{"formula": "Co2 Te3", "sg": "#148", "xc": "r²SCAN+rVV10", "net moment per formula unit [μB]": 0.00}
{"formula": "Hf1 Ru11", "sg": "#189", "xc": "r²SCAN", "net moment per formula unit [μB]": 0.00}
{"formula": "Au1 Co3", "sg": "#221", "xc": "LDA", "remark": "another spin order may be lower", "net moment per formula unit [μB]": 4.86}
{"formula": "Ca3 Ir3 Nd2 O12", "sg": "#189", "xc": "GGA-PBE", "remark": "4f moments left out", "net moment per formula unit [μB]": 0.6}
{"formula": "Ba2 O6 Pb1 Sb1", "sg": "#12", "xc": "r²SCAN", "net moment per formula unit [μB]": 0.00}
{"formula": "Lu1 Sb1 Se7 Y6", "sg": "#216", "xc": "r²SCAN", "net moment per formula unit [μB]": 0.00}
{"formula": "Mo1 Pt3", "sg": "#221", "xc": "rev-vdW-DF2", "net moment per formula unit [μB]": 1.75}
{"formula": "F4 Li2 O1 V1", "sg": "#63", "xc": "r²SCAN", "net moment per formula unit [μB]": 1.00}
{"formula": "Ba1 Ca1 Ge1", "sg": "#62", "xc": "HSE", "net moment per formula unit [μB]": 0.00}
{"formula": "Na1 P1 S2", "sg": "#15", "xc": "r²SCAN", "net moment per formula unit [μB]": 0.00}
{"formula": "Hf1 In1 Pt5", "sg": "#123", "xc": "LDA", "net moment per formula unit [μB]": 0.00}
{"formula": "La2 O10 Ti3 V1", "sg": "#21", "xc": "r²SCAN+U", "net moment per formula unit [μB]": 3.00}
{"formula": "Cl1 F1 Ge1", "sg": "#14", "xc": "r²SCAN+D4", "net moment per formula unit [μB]": 0.00}
{"formula": "B1 Ni6 P2", "sg": "#189", "xc": "r²SCAN", "net moment per formula unit [μB]": 0.00}
{"formula": "BiCuF6", "sg": "R-3", "xc": "r²SCAN", "net moment per formula unit [μB]": 0.00}
{"formula": "Hg1 Mg2 S4 Zn1", "sg": "#121", "xc": "r²SCANh", "net moment per formula unit [μB]": 0.00}
{"formula": "Al1 Ga1 Se4 Sr1", "sg": "#125", "xc": "r²SCAN", "net moment per formula unit [μB]": 0.00}
{"formula": "Lu6 Mn1 Tl2", "sg": "#189", "xc": "r²SCAN", "net moment per formula unit [μB]": 0.43}
{"formula": "Cu1 Ni3", "sg": "#139", "xc": "HSE", "remark": "doubtful: the run may have ended in a false, metastable or unconverged electronic or spin state", "net moment per formula unit [μB]": 2.11}
{"formula": "fluorite-type CoSi2", "xc": "r²SCAN+rVV10", "net moment per formula unit [μB]": 0.00}
{"formula": "Ti2CoVSi2", "sg": "R3m", "xc": "r²SCAN", "remark": "another spin order may be lower", "net moment per formula unit [μB]": 1.69}
{"formula": "Ge1 O5 Sr1 V1", "sg": "#15", "xc": "r²SCAN+U", "net moment per formula unit [μB]": 0.00}
{"formula": "N2 O1 Zr6", "sg": "#58", "xc": "r²SCAN", "net moment per formula unit [μB]": 0.00}
{"formula": "Ca2 Cl2 O2", "sg": "#12", "xc": "r²SCAN+rVV10", "net moment per formula unit [μB]": 0.00}
{"formula": "O5 Rb1 V2", "sg": "#1", "xc": "r²SCAN+U", "remark": "the magnetic order is undecided", "net moment per formula unit [μB]": 0.33}
{"formula": "Cs2V2O5", "sg": "C2/m", "xc": "r²SCAN+U", "net moment per formula unit [μB]": 0.00}
{"formula": "B4 Eu2 Mn5", "sg": "#69", "xc": "PBE+U", "remark": "another spin order may be lower", "net moment per formula unit [μB]": 3.82}
{"formula": "Mn2CuPb", "sg": "F-43m", "xc": "PBEsol+SOC", "net moment per formula unit [μB]": 0.45}
{"formula": "Ca1 O6 Te1 Zr1", "sg": "#7", "xc": "r²SCAN", "net moment per formula unit [μB]": 0.00}
{"formula": "Mn6ZnGeC2", "sg": "P4/mmm", "xc": "r²SCAN", "remark": "another spin order may be lower", "net moment per formula unit [μB]": 12.66}
{"formula": "Mg1 Mo3 S4", "sg": "#2", "xc": "r²SCAN+rVV10", "net moment per formula unit [μB]": 0.00}
{"formula": "Cl1 K3 S3", "sg": "#40", "xc": "r²SCAN+rVV10", "net moment per formula unit [μB]": 0.00}